First-principles data

Mn₅O₈ (space group C2/m, No. 12) was studied in r2SCAN+U, where its density ρ equals 4.86 g cm⁻³ and its energy above the lowest-energy combination of other phases equals -6 meV atom⁻¹. In the lab, Mn5O8 (C2/m) shows a density of 4.85 g/cm³ (monoclinic, 293 K).

NaAgTe (space group F-43m, No. 216) was studied in r2SCAN+rVV10, where its ΔH_f equals -0.6 eV atom⁻¹.